Simulation summary

crystal, space group, theory, remark, result
FrUSe₂, P6₃/mmc, r2SCAN+rVV10, -, total magnetic moment 3.0 μB per formula unit
Mn7CuPt2O12, C2, PBE+U, another spin order may be lower, magnetic moment 6.01 μB/formula unit
Fe5Si3, P63/mcm, vdW-DF-C09, other calculations of this phase find no net moment, total magnetic moment per formula unit 7.37 μB
GdCuSi, P63/mmc, mBEEF, -, total magnetic moment 7.10 μB per formula unit
antipovite (Cu₅O₂(PO₄)₂), -, r2SCAN+U, -, total magnetization per formula unit 0.00 Bohr magnetons
Sr4Fe3O10, I4/mmm, r2SCAN+U, the magnetic order is undecided, net magnetic moment 12.00 μB per formula unit
SiS, Pnma, r2SCAN+D4, -, magnetic moment 0.00 μB/formula unit
Cd₂(SO₄)(OH)₂, C2/c, hybrid DFT (HSE06), -, net moment 0.00 μB/formula unit